Q: What does GFN1-xTB (tight binding) give for Mo₄S₅Se₃ [P3m1] (remark: doubtful: it relaxed to a cell whose proportions differ from the given one's by over 8%)?
A: The unit-cell volume (12 atoms) is 225.4 Å³.

Q: What does HSE06+D3 give for α-Sm?
A: The unit-cell volume (hexagonal axes) is 288.5 Å³ and the number of atoms in the cell is 9.